Calculated properties

Task: estimate the r²SCAN result for TiMgBaSe<sub>4</sub> [P4/nbm, no. 125].
Answer: computed smallest direct gap 2.385 eV

Task: estimate the PBEsol result for Cd<sub>2</sub>Mg<sub>2</sub>STe<sub>3</sub> [Pmm2, no. 25].
Answer: computed smallest direct gap 1.086 eV

Q: What does r²SCAN give for Sc6WO12 [R-3] (-1.2% biaxial strain in the (0001) plane)?
A: The computed smallest direct gap is 3.727 eV.

Task: estimate the r²SCAN+D3(BJ) result for InAgP<sub>2</sub>SeS<sub>5</sub> [P1, no. 1].
Answer: computed smallest direct gap 1.854 eV

Task: estimate the HSE06 result for SrPbPBr [R3m, no. 160] (at the lattice parameters of BaSrPBr).
Answer: computed smallest direct gap 1.852 eV

Q: What does LDA give for Sr4SbBiO [I4mm]?
A: The computed smallest direct gap is 1.002 eV.

Q: What does PBE0-1/3 give for Pb<sub>2</sub>SrTe<sub>3</sub> [P-3m1, no. 164]?
A: The computed smallest direct gap is 2.550 eV.

Q: What does HSE06 give for VK<sub>3</sub>S<sub>2</sub>Se<sub>2</sub> [Cmm2, no. 35]?
A: The computed smallest direct gap is 2.831 eV.

Q: What does RS-DDH give for α-gallium(III) oxide (+4.5% strain along the [1-100] axis, no transverse cell relaxation)?
A: The computed smallest direct gap is 4.825 eV.
Experimentally, unstrained Ga2O3 (corundum, R-3c) has a smallest direct gap of 5.32 eV.

Q: What does r²SCAN give for Cs<sub>2</sub>SeI<sub>4</sub> [I4/mmm, no. 139] (biaxial ε<sub>∥</sub> = -1.5%, (001) plane)?
A: The computed smallest direct gap is 1.816 eV.

Q: What does HSE06 give for wolframite-type ScTaO4 [P2/c]?
A: The computed smallest direct gap is 5.834 eV.

Q: What does HSE06 give for Cd<sub>2</sub>PbRb<sub>2</sub>Se<sub>4</sub> [C2/m, no. 12] (under 2 GPa)?
A: The computed smallest direct gap is 2.542 eV and the median energy of the optical transitions is 5.323 eV.

Q: What does LDA give for trigonal magnesium antimonide (+1.5% [0001] uniaxial strain) (remark: doubtful: the gap is so narrow that the bands may be crossed or inverted)?
A: The computed smallest direct gap is 1.124 eV.

Q: What does HSE06 give for cobalt(III) bromide (CoBr<sub>3</sub>) [C2/m, no. 12] (at the lattice parameters of RhBr<sub>3</sub>)?
A: The computed smallest direct gap is 2.695 eV.

Task: estimate the r²SCAN result for BeHg2Zn2Te5 [R3m].
Answer: computed smallest direct gap 0.709 eV

Task: estimate the r²SCAN result for a (100)-oriented surface of cesium aluminum chloride (CsAlCl<sub>4</sub>) [Pnma, no. 62] (slab thickness = 5.8 Å).
Answer: computed smallest direct gap 6.375 eV